Computed values

When monoclinic Ba2P7Br in P21/m is calculated with full matrix elements in PBEsol, on HSE06's bands, the electron mobility calculated with full electron–phonon matrix elements is 18 cm²/Vs and the hole mobility μh (full matrix elements) is 12 cm²/Vs.